Computed values

Within DFT-PBEsol, K2AuAs [Cmcm] is found to have a unit cell volume (16 atoms) of 459.7 Å³.

ScTaO4 [P-4m2, No. 115] was studied in DFT-PBEsol, where its conventional cell volume equals 62.53 Å³ and its number of atoms in the cell equals 6.

Within DFT-HSE06, Li2CaZrO4 [I-4m2, No. 119] is found to have a unit cell volume of 189.9 Å³, a number of atoms in the cell of 16 and a volume per atom of 11.87 Å³.

Within DFT-r2SCAN, BaCr2SnS5 [C2/m, No. 12] is found to have a unit cell volume of 870.5 Å³ and a number of formula units Z of 4.

Within DFT-r2SCAN, LaAl3O6 [C2/c] is found to have a unit cell volume (40 atoms) of 522.0 Å³ and a volume per atom of 13.05 Å³.

Within DFT-r2SCAN, L12 VNi3 is found to have a cell volume V of 44.00 Å³ and a number of formula units Z of 1.

Within DFT-PBEsol, NaBrF2 [R-3m, No. 166] is found to have a cell volume (hexagonal axes) of 218.3 Å³ and a number of formula units Z of 3.

SrAu2 [Imma, No. 74] was studied in DFT-r2SCAN, where its cell volume equals 296.6 Å³ and its number of atoms in the cell equals 12.

Within DFT-r2SCAN, Mg2RhGa3 [P6_3/mmc, No. 194] is found to have a unit cell volume (Z = 2) of 196.4 Å³.

Within DFT-HSE06, Sn3Se2I2 [C2/m, No. 12] is found to have a unit cell volume (14 atoms) of 514.7 Å³ and a volume per atom of 36.76 Å³.

RbH2SI [Pmma] was studied in DFT-r2SCAN, where its volume of the conventional unit cell equals 333.1 Å³ and its number of formula units Z equals 2.

Within r²SCAN+rVV10, Cu2FeI4 [I-42m] is found to have a cell volume V of 425.6 Å³ and a number of formula units Z of 2.